Computed values

At the HSE06 + SOC level, ZrGeTe<sub>3</sub>Se [Cmc2<sub>1</sub>, No. 36] shows a undoped conductivity over relaxation time (a, 600 K) of 0.0017 ×10¹⁸ per Ω m s, a undoped conductivity over relaxation time (a, 900 K) of 0.049 ×10¹⁸ per Ω m s, a undoped conductivity over relaxation time (b, 600 K) of 0.00094 ×10¹⁸ per Ω m s, a undoped conductivity over relaxation time (b, 900 K) of 0.023 ×10¹⁸ per Ω m s, a undoped conductivity over relaxation time (c, 600 K) of 0.0014 ×10¹⁸ per Ω m s and a undoped conductivity over relaxation time (c, 900 K) of 0.033 ×10¹⁸ per Ω m s. According to hybrid DFT (HSE06), Ag<sub>3</sub>Ga [Pm-3m, No. 221] (-1.6% biaxial strain in the (111) plane) has a calculated band gap of 0.00 eV.